{"compound": "Fe7Ga", "space_group": "P4/mmm, #123", "method": "r²SCAN+rVV10, from the optical spectrum", "plasma frequency of the conduction electrons [eV]": 5.34}
{"compound": "LaOSb2", "space_group": "Pmn2_1, #31", "method": "r²SCAN, from the optical spectrum", "plasma frequency of the conduction electrons [eV]": 1.95}
{"compound": "Ca2MgZn", "space_group": "Cmcm, #63", "method": "r²SCAN, from the optical spectrum", "plasma frequency of the conduction electrons [eV]": 4.19}
{"compound": "Pd3Ge4", "space_group": "R-3m", "system": "wavelength: 633, thickness: 10", "method": "PBEsol, from the optical spectrum", "plasma frequency of the conduction electrons [eV]": 6.32}
{"compound": "ZrRhCu", "space_group": "P4/nmm", "method": "r²SCAN, from the optical spectrum", "plasma frequency of the conduction electrons [eV]": 4.87}
{"compound": "AgAuK2", "space_group": "Cmcm, #63", "method": "r²SCAN+rVV10, from the optical spectrum", "plasma frequency of the conduction electrons [eV]": 2.80}
{"compound": "CrMgN8Sc3Zr3", "space_group": "Pmmm, #47", "method": "r²SCAN, from the optical spectrum", "plasma frequency of the conduction electrons [eV]": 4.29}
{"compound": "Sc4GeSe3", "space_group": "C2/m", "method": "r²SCAN, from the optical spectrum", "plasma frequency of the conduction electrons [eV]": 4.22}